formula & symmetry & case & functional & energy of cleavage [J/m²] \\
\hline
1T-HfS₂ & P3̄m1, trigonal & 2D slab, 1-layer & LDA & 0.30 \\